First-principles data

Rb2In2SnO6 (C2/m), 119Sn Mössbauer spectrum by r²SCAN → isomer shift against CaSnO3 or SnO2 (Sn) 0.30 mm/s, quadrupole splitting (Sn) -0.56 mm/s, field gradient Vzz (Sn) 6.77 ×10²¹ V/m², field gradient's asymmetry (Sn) 0.08
SnAl₂Ga₃Ba₅ (P6̄m2, No. 187), 119Sn Mössbauer spectroscopy by r²SCAN → isomer shift against CaSnO3 or SnO2 (Sn) 1.95 mm/s, quadrupole splitting (Sn) 0.11 mm/s, field gradient Vzz (Sn) -1.32 ×10²¹ V/m², field gradient's asymmetry (Sn) 0.00
SnSrP (P4/nmm, No. 129), 119Sn Mössbauer spectroscopy by r2SCAN+rVV10 → isomer shift against CaSnO3 or SnO2 (Sn) 2.31 mm/s, quadrupole splitting (Sn) 1.63 mm/s, field gradient Vzz (Sn) -19.6 ×10²¹ V/m², field gradient's asymmetry (Sn) 0.00
Sn₂Sc₆P (P6̄2m, No. 189), 119Sn Mössbauer spectroscopy by r²SCAN → isomer shift against CaSnO3 or SnO2 (Sn) 1.77 mm/s, quadrupole splitting (Sn) -0.92 mm/s, field gradient Vzz (Sn) 11.0 ×10²¹ V/m², field gradient's asymmetry (Sn) 0.00
SnGa₂Pt₃ (P2₁/m, No. 11), 119Sn Mössbauer spectroscopy by r²SCAN → isomer shift against CaSnO3 or SnO2 (Sn) 1.73 mm/s, quadrupole splitting (Sn) -0.43 mm/s, field gradient Vzz (Sn) 5.18 ×10²¹ V/m², field gradient's asymmetry (Sn) 0.23
SrCdSn2Cl8 (P-1), 119Sn Mössbauer spectrum by r2SCAN+rVV10 → isomer shift against CaSnO3 or SnO2 (Sn) 4.13 mm/s, quadrupole splitting (Sn) 0.58 mm/s, field gradient Vzz (Sn) -6.79 ×10²¹ V/m², field gradient's asymmetry (Sn) 0.38
Ba2SnSe3F2 (Pnma), 119Sn Mössbauer spectrum by r2SCAN+rVV10 → isomer shift against CaSnO3 or SnO2 (Sn) 1.55 mm/s, quadrupole splitting (Sn) 1.09 mm/s, field gradient Vzz (Sn) -13.0 ×10²¹ V/m², field gradient's asymmetry (Sn) 0.27
SnAlAu₄Cu₂ (R3̄m, No. 166), 119Sn Mössbauer spectroscopy by r²SCAN → isomer shift against CaSnO3 or SnO2 (Sn) 2.01 mm/s, quadrupole splitting (Sn) -0.47 mm/s, field gradient Vzz (Sn) 5.62 ×10²¹ V/m², field gradient's asymmetry (Sn) 0.00
SnNiSc₂ (P2₁/m, No. 11), 119Sn Mössbauer spectroscopy by r²SCAN → isomer shift against CaSnO3 or SnO2 (Sn) 1.75 mm/s, quadrupole splitting (Sn) -0.84 mm/s, field gradient Vzz (Sn) 10.1 ×10²¹ V/m², field gradient's asymmetry (Sn) 0.08
SnAg₃ (P6̄m2, No. 187), 119Sn Mössbauer spectroscopy by r²SCAN → isomer shift against CaSnO3 or SnO2 (Sn) 2.57 mm/s, quadrupole splitting (Sn) 0.46 mm/s, field gradient Vzz (Sn) -5.51 ×10²¹ V/m², field gradient's asymmetry (Sn) 0.00
BiSnLa₄O (Cmcm, No. 63), 119Sn Mössbauer spectroscopy by r2SCAN+rVV10 → isomer shift against CaSnO3 or SnO2 (Sn) 1.84 mm/s, quadrupole splitting (Sn) -0.26 mm/s, field gradient Vzz (Sn) 3.03 ×10²¹ V/m², field gradient's asymmetry (Sn) 0.53
alpha-cesium tin triiodide, 119Sn Mössbauer spectroscopy by r2SCAN+rVV10 → isomer shift against CaSnO3 or SnO2 (Sn) 3.78 mm/s, quadrupole splitting (Sn) 0.00 mm/s